{"formula": "Rh2Al3In3", "sg": "Pmc2_1", "xc": "r²SCAN", "unit cell volume [Å³]": 292.9, "number of formula units Z": 2}